{"compound": "rhombohedral Bi1 Na2 O6 Pa1", "space_group": "R3", "method": "r²SCAN", "calculated min. direct gap (incl. SOC) [eV]": 2.44}
{"compound": "monoclinic Ag2 Ba3 Ga4", "space_group": "C2/m", "method": "r²SCAN", "Ag–Ga nearest-neighbor distance [Å]": 2.60, "Ba–Ga nearest-neighbor distance [Å]": 3.44}
{"compound": "cubic Am1 Mn1 O6 Sr2", "space_group": "Fm-3m", "method": "r2SCAN+U", "energy above hull (E_hull) [meV/atom]": 64, "volumetric mass density [g cm⁻³]": 7.07, "DFT+SOC formation energy [eV/atom]": -2.862}
{"compound": "tetragonal Nb3 Ru4 Zn1", "space_group": "P4/mmm", "method": "r²SCAN", "shear modulus μ [GPa]": 99, "modulus of elasticity [GPa]": 261}
{"compound": "monoclinic Cd1 Cu2 S3 Se1 Si1", "space_group": "Cm", "method": "DD-r2SCANH with spin-orbit coupling", "calculated bandgap energy [eV]": 2.22}
{"compound": "BiSb2Se4", "space_group": "Cmcm", "method": "r2SCAN+rVV10", "optical absorption per unit volume of a small spherical particle in water between 400 and 700 nm [μm²/μm³]": 11, "optical absorption per unit volume of a small spherical particle in water between 700 and 1350 nm [μm²/μm³]": 4.2}
{"compound": "orthorhombic S4 Sn1 Sr2", "space_group": "Ama2", "system": "p-type conduction", "method": "HSE06 + SOC", "Seebeck coefficient at 900 K and a carrier concentration of 1e+18 cm⁻³ [μV K⁻¹]": 780, "Seebeck coefficient at 900 K and a carrier concentration of 1e+19 cm⁻³ [μV K⁻¹]": 582, "Seebeck coefficient at 900 K and a carrier concentration of 1e+20 cm⁻³ [μV K⁻¹]": 384, "Seebeck coefficient at 900 K and a carrier concentration of 1e+21 cm⁻³ [μV K⁻¹]": 191}
{"compound": "orthorhombic Ca7 Mn1 N6", "space_group": "Pbcn", "method": "r²SCAN", "Mn–N nearest-neighbor distance [Å]": 1.84, "Ca–N nearest-neighbor distance [Å]": 2.32}